First-principles data

SrPdP (strontium palladium phosphide) (space group No. 194) by r²SCAN => average self-force constant of Sr 68 N/m, average self-force constant of Pd 105 N/m, average self-force constant of P 110 N/m
NbAgCo₃Ni intermetallic (space group No. 160) by GGA-PBEsol (remark: without LO-TO splitting) => highest optical phonon frequency at Γ 395 1/cm
CoNi₄Rh₄ intermetallic (space group No. 139) by r²SCAN => PDOS(EF) of cobalt 3d orbitals per eV per atom of Co 0.56, PDOS(EF) of nickel 3d orbitals per eV per atom of Ni 1.08, PDOS(EF) of rhodium 4d orbitals per eV per atom of Rh 0.97
ScHf₃As₄ (scandium hafnium arsenide) (space group No. 139) by r²SCAN => closest Sc–As contact distance 2.69 angstrom, closest Hf–As contact distance 2.70 angstrom
ScHfTi₂N₄ (scandium hafnium titanium nitride) (space group No. 10) by r²SCAN => total DOS at the Fermi energy calculated with SOC 0.38 per eV per atom, cohesion energy calculated with SO coupling 6.80 eV atom⁻¹
C₁₂H₁₁N₃O₄ (space group No. 4) by HSE => calculated band gap 2.74 eV
RbCoSbF₆ (space group No. 143) by r²SCAN+U shifted to the HSE06 gap => direct-transition absorption onset at α = 1 × 10⁴ cm⁻¹ 4.93 eV, calculated absorption onset relative to the band gap 0.15 eV, direct-transition absorption onset at α = 10 × 10⁴ cm⁻¹ 5.89 eV, linear absorption coefficient (direct transitions, 589 nm) 0.00 per μm, theoretical maximum power conversion efficiency of a 0.5 μm thick solar cell from direct absorption 0.0 %
CoNi₄Cu intermetallic (space group No. 123) by r²SCAN => CIE 1976 lightness 85, CIELAB red-green coordinate a* 0.00, CIELAB b* (+ yellow, − blue) 2, C* value in CIELAB color space 2